DFT results

compound, symmetry, system, theory, remark, result
MoTeS on PtTeS, -, -, r2SCAN+rVV10, -, interfacial binding energy (Eb) 16.89 meV/Å^2; interlayer spacing 3.217 Å; interface dipole energy -0.123 eV
K₂O₂Cl, I4/mmm, -, r2SCAN, -, Cl quadrupolar coupling magnitude 0.764 MHz; highest NQR transition frequency for Cl 0.383 MHz; EFG Vzz (O) -25.6 ×10²¹ V/m²; ηQ(O) 0.80; O quadrupolar coupling magnitude 15.9 MHz; highest NQR transition frequency for O 4.33 MHz
epsilon-Tm₂S₃, -, at T = 600 K, r2SCAN, -, κ_lat 3.0 W m-1 K-1; lattice thermal conductivity κ_pure of isotopically pure material 3.0 W m-1 K-1; lattice thermal conductivity of a polycrystal with 100 nm grains 1.9 W m-1 K-1; phononic thermal diffusivity 1.8 mm²/s; CV per unit volume 1.68 MJ/(m³ K); heat-capacity-weighted anharmonic linewidth-to-frequency ratio in percent 3.9
Mn3PtS8, R-3m, at 300 K, r2SCAN+rVV10, -, median speed of the phonons responsible for heat conduction along the easiest heat-flow direction 2.4 km/s; median relaxation time τ of the heat carriers in the direction of maximum thermal conductivity 37 ps
ZnNi₁₄W, P4/mmm, -, r2SCAN, -, magnetic moment 0.41 μB/atom
NaBe2(BO3)F2, C2, -, r2SCAN with spin–orbit coupling, -, valence-band spin splitting 0.00 meV; conduction-band spin splitting Δc 0.00 meV
LaSO₄Br, C2/m, -, r2SCAN, -, effective hole mass along the crystallographic c axis 0.39 m₀
SnMgPb₃Se₅, R3̄m, "R3̄m-type order, 0% pairs of dissimilar atoms", PBEsol, -, mean density of states in a window of roughly ±0.4 eV centred on EF 0.052 states/eV per atom; energy relative to the R3m ordering -4.217 meV per atom
KNBr, C2/m, -, r2SCAN+rVV10, -, NN N–N separation 1.10 Å; minimum potassium–nitrogen bond distance d_min 2.95 Å; minimum potassium–bromine bond distance d_min 3.23 Å
Pnma BaH2(001) on P63/mmc Na3Sb(10-11), -, -, r2SCAN+rVV10, -, interface separation energy 0.67 J/m²; shortest nearest-neighbor distance across the interface 2.12 Å; interface dipole potential -0.41 eV
WRuCu₂O₆, R3̄, -, r2SCAN, -, theoretical band gap 0.00 eV
PrAuAl, Pnma, -, r2SCAN, -, Pr 5d electron count per atom (filled states) 2.3; Pr 5d-band center vs. EF (occupied states) -2.24 eV; Au 5d electron count per atom (filled states) 9.5; Au 5d-band center vs. EF (occupied states) -5.13 eV; Al 3p electron count per atom (filled states) 2.4; Al 3p-band center vs. EF (occupied states) -2.33 eV
C₁₇H₁₆BrNO, P2₁, -, r2SCAN+rVV10, -, EFG Vzz (O) -18.1 ×10²¹ V/m²; ηQ(O) 0.32; O quadrupolar coupling magnitude 11.2 MHz; highest NQR transition frequency for O 3.29 MHz; EFG Vzz (N) -10.9 ×10²¹ V/m²; ηQ(N) 0.12
MgBiO₃, R3, -, HSE06 with spin-orbit coupling, -, theoretical band gap 1.98 eV
Co₁₄Ca₂B, P4₂/mnm, -, r2SCAN, -, magnetic moment 1.38 μB/atom
Pr4O4S3, Amm2, -, HSE06, 4f levels left out, theoretical direct band gap 3.27 eV
TlSrIO6, P312, -, r2SCAN shifted to the HSE06 gap, -, energy at which direct absorption first reaches 1 per micrometre 4.06 eV; theoretical absorption threshold measured from the band-gap energy 0.79 eV; energy at which direct absorption first reaches 10 per micrometre 4.68 eV; α at 589 nm (direct transitions only) 0.00 per μm; ideal solar cell efficiency for a 0.5 μm thick absorber with direct absorption only 0.5 %
cinnabar-type HgO, -, -, r2SCAN with spin–orbit coupling, -, intrinsic electrical conductivity divided by the relaxation time at 900 K 0.0011 ×10¹⁸ per Ω m s
YGdCs₂S₄, P3̄m1, -, r2SCAN+rVV10, -, Cs 5p electron count per atom (filled states) 5.9; mean energy of the filled cesium 5p states measured from the valence band edge -7.87 eV; Gd 5d electron count per atom (filled states) 1.8; Gd 4f electron count per atom (filled states) 7.1; mean energy of the filled gadolinium 4f states measured from the valence band edge -3.68 eV; Y 4d electron count per atom (filled states) 1.7
Au₂Sr₅N₂, C2/m, -, r2SCAN+rVV10, -, C44 12.4 GPa; C55 18.9 GPa; C66 23.1 GPa; C15 -0.2 GPa; C25 1.0 GPa; C35 -2.1 GPa
RuSbAs(100) slab, Pmn2₁, terminated by RuSbAs over RuSbAs, r2SCAN, -, average surface stress (fxx + fyy)/2 (positive in tension) 1.0 N/m
Ni2O(SO4), I41/amd, -, r2SCAN+U, -, maximum magnetic moment on an individual atom 1.69 Bohr magnetons; Js 0.00 T; min(E_non-FM) − EFM -2 meV per magnetic atom
Cmc21 WP2(010) on Pnna BiTaO4(110), -, -, r2SCAN+rVV10 with HSE06 band edges, this method failed a lab check: a barrier's change between two metals on one substrate, electron barrier height 0.66 eV; hole barrier height 3.55 eV
Yb2TeO6, P321, -, r2SCAN, -, formation energy relative to the convex hull 6 meV per atom; E_coh 5.12 eV atom⁻¹; theoretical density 7.95 g/cm3; formation energy E_f calculated with spin–orbit coupling (SOC) -2.542 eV atom⁻¹